[r2SCAN + SOC] triclinic Cu2InAlSe2S2 (P1) (remark: The undoped crystal's own electrons and holes change the coefficient by 10 μV/K or more up to 10¹⁸ per cm³ at 900 K, and the second set's often at heavier doping and lower temperature too. Those values hang on the gap, and on giving electrons and holes the same relaxation time. r2SCAN usually makes a gap too narrow. HSE06 gives these bands a gap of 1.71 eV): S (undoped, highest-σ direction, 600 K) = -463 μV/K, S (undoped, highest-σ direction, 900 K) = -349 μV/K, intrinsic Seebeck coefficient along the second most conductive axis at 600 K = -601 μV/K, intrinsic Seebeck coefficient along the second most conductive axis at 900 K = -404 μV/K, zero-doping Seebeck coefficient at 600 K in the third most conductive principal direction = -644 μV/K, zero-doping Seebeck coefficient at 900 K in the third most conductive principal direction = -400 μV/K
[r2SCAN+rVV10 with HSE06 band edges] Fm-3m TiC(100)/Fm-3m Rb2O(100) interface (remark: this method failed a lab check: a barrier's change between two metals on one substrate): Schottky barrier height for electrons = 2.12 eV, Schottky barrier height for holes = 0.631 eV
[r2SCAN + SOC] orthorhombic K2ZrO3 (Pnma), CB electrons: maximum PF/τ at 300 K = 3.1 ×10¹⁰ W/(m K² s), maximum PF/τ at 600 K = 8.7 ×10¹⁰ W/(m K² s), maximum PF/τ at 900 K = 16 ×10¹⁰ W/(m K² s)
[DFT-r2SCAN] tetragonal NaBH4 (P42/nmc): rms vibrational amplitude of sodium along a single axis at T = 298 K = 0.171 angstrom, rms vibrational amplitude of boron along a single axis at T = 298 K = 0.148 angstrom, rms vibrational amplitude of hydrogen along a single axis at T = 298 K = 0.224 angstrom
[DFT-r2SCAN] orthorhombic Y2Pt5Zn5 (Pmmm): average Bader charge of Y = 1.82 e, average Bader charge of Pt = -1.00 e, average Bader charge of Zn = 0.28 e
[r2SCAN+rVV10 with HSE06 band edges] orthorhombic BaY2Te4 (Pnma), antisite Ba on the Y sublattice, Wyckoff position 4c at (0.06, 0.25, 0.39): (0/1−) level relative to the valence band maximum = 0.03 eV, (0/1−) level's depth below the conduction band minimum = 1.38 eV
[r2SCAN+rVV10] tetragonal AgCuHgSnTe4 (I-4): total magnetic moment per atom = 0.00 μB per atom
[DFT-r2SCAN] Zn(NO3)2 (Pa-3): rms vibrational amplitude of zinc along a single axis at T = 0 K = 0.049 angstrom, rms vibrational amplitude of nitrogen along a single axis at T = 0 K = 0.055 angstrom, rms vibrational amplitude of oxygen along a single axis at T = 0 K = 0.069 angstrom
[DFT-r2SCAN] orthorhombic Sr2Au (Pnnm): absorptive part of the interband relative permittivity at 3 eV = 1.6, absorptive part of the interband relative permittivity at 5 eV = 2.5
[HSEsol] monoclinic La2SbH3 (C2/m): ΔEf = -0.98 eV/atom
[HSE06+D3] Zr4SnSe10 (C2/m), sheet, 2 layers: computed minimum direct band gap = 1.313 eV
[r2SCAN+rVV10] rhombohedral TiSb3S8 (R-3m): unscreened Drude plasma energy = 2.89 eV, minimum unscreened ħω_p over polarizations = 1.07 eV, lowest plasmon frequency = 1.35 eV, optical transparency window width ΔE above the plasmon = 0.00 eV, total solar absorptance of an opaque surface = 66 %, visible light transmittance of a 10 nm film = 66 %
[DFT-r2SCAN] Na2CaP2O7 (P-1): static relative permittivity = 6.7
[DFT-r2SCAN] tetragonal Pu2Ni4GaSi3 (P-4m2): ρλ along the worst axis = 50.4 ×10⁻¹⁶ Ω m²
[DFT-r2SCAN] trigonal SrZrTeO6 (P312): bulk modulus B0 = 95 GPa
[r2SCANh] trigonal GeSi7 (P3m1), (10-10)-plane biaxial strain: -1%: computed band gap = 0.85 eV
[DFT-r2SCAN] Sr2AgZn3Ge4 (P-4m2): minimum zinc–germanium bond distance d_min = 2.48 angstrom, minimum silver–germanium bond distance d_min = 2.64 angstrom, minimum strontium–germanium bond distance d_min = 3.33 angstrom
[DFT-HSE06] monoclinic LiPbNdIrO6 (P21) (remark: 4f levels left out): computed lowest direct bandgap = 1.65 eV
[DFT-r2SCAN] NaCl-type YbAs: absorptive part of the interband relative permittivity at 3 eV = 4.6, absorptive part of the interband relative permittivity at 5 eV = 6.7
[HSE06 + SOC] Li2BaMg2Si2 (R-3m): electrical conductivity per relaxation time σ/τ of the undoped material at 300 K = 2.1 ×10¹⁸ per Ω m s, electrical conductivity per relaxation time σ/τ of the undoped material at 600 K = 6.2 ×10¹⁸ per Ω m s, electrical conductivity per relaxation time σ/τ of the undoped material at 900 K = 11 ×10¹⁸ per Ω m s
[DFT-r2SCAN] monoclinic Cu2GeSe3 (Cc): rms vibrational amplitude of copper along a single axis at T = 0 K = 0.053 angstrom, rms vibrational amplitude of germanium along a single axis at T = 0 K = 0.042 angstrom, rms vibrational amplitude of selenium along a single axis at T = 0 K = 0.043 angstrom
[DFT-r2SCAN] tetragonal Pt7SnP2 (I4/mmm): unscreened Drude plasma energy = 3.37 eV, minimum unscreened ħω_p over polarizations = 3.17 eV, lowest plasmon frequency = 21.40 eV, localised surface plasmon Q factor (−ε1/ε2) for 633 nm light = 0.12, total solar absorptance of an opaque surface = 40 %, visible light transmittance of a 10 nm film = 23 %
[r2SCAN+rVV10] rhombohedral SnGeTe2 (R3m): computed lowest direct bandgap = 0.60 eV
[DFT-r2SCAN] trigonal Sr3Cu2Zn2As4 (P-3m1), (0001)-plane biaxial strain: +2.4%: perpendicular strain ε⊥ along the (0001) normal = -1.389 %
[DFT-HSE06] GeVF4 (Pmn21): computed band gap = 3.11 eV
[r2SCAN+rVV10] amorphous Al-Mg-Sr-O (cation ratio Al:Mg:Sr = 80:14:6) (remark: a learned potential made the glass; this method failed its lab check; its conductivities tend to be low): κAF at 600 K = 1.66 W m-1 K-1
[DFT-r2SCAN] orthorhombic Y6Mg5Al (Cmmm): principal component of the electric field gradient at the aluminum site = 0.21 ×10²¹ V/m², electric field gradient asymmetry η at the aluminum nucleus = 0.40, magnitude of CQ(Al) = 0.744 MHz, highest pure quadrupole resonance frequency of aluminum = 0.217 MHz
[r2SCAN+rVV10] monoclinic In2Se2S (C2/m), absolute temperature 600 K: cutoff frequency for 50% of the phonon heat transport in 100 nm grains = 38 cm⁻¹, cutoff frequency for 90% of the phonon heat transport in 100 nm grains = 87 cm⁻¹
[DFT-r2SCAN] orthorhombic Sr4PdPt3 (Pmm2): elastic tensor component C44 = 31.7 GPa, elastic tensor component C55 = 24.5 GPa, elastic tensor component C66 = 28.1 GPa
[DFT-r2SCAN] NdIrGe2 (Immm): Nd-5d N(EF) per eV per Nd atom = 0.43, Ir-5d N(EF) per eV per Ir atom = 0.36, Ge-4s N(EF) per eV per Ge atom = 0.023, Ge-4p N(EF) per eV per Ge atom = 0.22
[DFT-r2SCAN] orthorhombic VS(021) slab (Cmcm), top layer half a layer of S, then half a layer of V, half a layer of S and V: position of filled surface states above the valence band edge = 0.47 eV, onset of empty surface states below the bulk CB edge = 0.39 eV, isotropic surface stress f (tensile positive) = 0.8 N/m
[r2SCAN with HSE06 band edges] half-Heusler YPdBi (F-43m), N substituting for Bi, at the defect's most favorable μ limit (remark: further charges may be stable): charge-state -1 formation energy (EF at the VB maximum) = 4.25 eV